Simulation summary

* CoZn in P-6m2: PBEsol unit cell volume 23.23 Å³, number of formula units Z 1
* Al4Au3Zr2 in Cmce: r2SCAN unit cell volume 631.8 Å³, number of atoms in the cell 36
* Ag5CuGaSn in Amm2: r2SCAN unit-cell volume (16 atoms) 274.8 Å³
* HfMoSi in Pnma: PBE unit-cell volume 199.3 Å³, number of formula units Z 4
* RuW3 in P2/m: revTPSS volume of the unit cell 61.30 Å³, number of atoms in the cell 4
* F6HgInMo in P312: PET-OMat-S (machine-learned potential) volume of the unit cell (9 atoms) 213.1 Å³, volume per atom 23.68 Å³
* Bi4PdO6 in Fd-3m: r2SCAN unit cell volume 1550 Å³, number of atoms in the cell 88, volume per atom 17.61 Å³
* Pb3S7Sn2 in I4/mmm: PET-OMat-S (machine-learned potential) volume of the unit cell (Z = 2) 607.6 Å³, volume per atom 25.32 Å³